r2SCAN+U run on LiCaP (space group Pnma), (100) surface finished: surface energy per unit area = 0.95 J/m^2
r2SCAN run on beta-Zr₂O(PO₄)₂ finished: B0 = 161 GPa
r2SCAN run on Mg₄TaRh₅ (space group P4/mmm, tetragonal) finished: modulus of rigidity = 69.2 GPa, Young's modulus E = 178 GPa, Poisson ratio = 0.29, crystallographic density Dx = 8.70 g/cm³, hydrostatic bulk modulus = 139 GPa, universal elastic anisotropy (AU) = 0.16
HSE06 run on Al3BC (space group P63/mmc) finished: calculated energy gap = 0.00 eV
r2SCAN run on La₂NiGa₁₀ (space group I4/mmm, tetragonal) finished: B0 = 81 GPa
r2SCAN run on ScPdGa (space group P6₃/mmc, hexagonal) finished: DOS(EF) = 0.40 per eV per atom
HSE06 run on Zn₃Fe₂Al₄Te₁₂ (space group P1, triclinic) finished: calculated direct band gap = 1.32 eV, calculated SOC-corrected band gap = 1.20 eV
HSE06 run on LiRuCl₂F₄ (space group P4̄2₁m, tetragonal) finished: calculated energy gap = 2.17 eV